Calculated properties

Q: What does r²SCAN give for Mg2UO2(PO4)2 (C2/m, monoclinic)?
A: The unit-cell volume is 380.7 Å³ and the number of formula units Z is 2.

Task: estimate the SevenNet-l3i5 (machine-learned potential) result for MnCoNi2 (C2/m).
Answer: unit cell volume (Z = 2) 87.83 Å³

Q: What does SCAN give for ZrFeRhGa (F-43m, cubic)?
A: The unit-cell volume (Z = 4) is 231.9 Å³.

Q: What does PET-OMAD-S (machine-learned potential) give for ZrTaCu2 (P-6m2, hexagonal)?
A: The unit cell volume is 63.38 Å³, the number of formula units Z is 1 and the volume per atom is 15.85 Å³.

Q: What does r²SCAN give for NiBi2 (C2/m, monoclinic)?
A: The unit cell volume (12 atoms) is 289.2 Å³.

Task: estimate the r²SCAN result for Mg2ThSiN4 (P3121).
Answer: unit cell volume (24 atoms) 310.1 Å³ and volume per atom 12.92 Å³

Task: estimate the r²SCAN result for PbPo (F-43m, cubic).
Answer: unit cell volume 408.7 Å³ and number of atoms in the cell 8

Task: estimate the r²SCAN result for TaNbO5 (P2_1/c, monoclinic).
Answer: conventional cell volume (56 atoms) 990.6 Å³ and volume per atom 17.69 Å³

Task: estimate the GGA-PBEsol result for TiNbO4 (Cmmm, orthorhombic).
Answer: unit-cell volume 132.2 Å³ and number of atoms in the cell 12

Q: What does HSE06+D3(BJ) give for TlGaSSe (P6_3mc, hexagonal)?
A: The conventional cell volume is 196.8 Å³, the number of formula units Z is 2 and the volume per atom is 24.59 Å³.

Q: What does rev-vdW-DF2 give for In2B2P3As (P3m1, trigonal)?
A: The cell volume V (8 atoms) is 144.5 Å³ and the volume per atom is 18.07 Å³.

Task: estimate the r2SCAN+rVV10 result for ScSbTe3 (R3m, rhombohedral).
Answer: cell volume V (hexagonal axes) 469.6 Å³, number of formula units Z 3 and volume per atom 31.31 Å³

Task: estimate the r²SCAN result for NbIrCuAl (P4_2/mmc, tetragonal).
Answer: unit cell volume (Z = 2) 117.5 Å³

Q: What does PET-OMat-S (machine-learned potential) give for IrNi3GeSi3 (Pm, monoclinic)?
A: The cell volume (Z = 1) is 105.7 Å³ and the volume per atom is 13.21 Å³.

Q: What does r²SCAN give for Si3B4 (P1)?
A: The unit-cell volume (42 atoms) is 538.9 Å³.

Task: estimate the GGA-PBEsol result for SrCaW2S6 (P4/mmm).
Answer: volume of the conventional unit cell 207.0 Å³ and number of formula units Z 1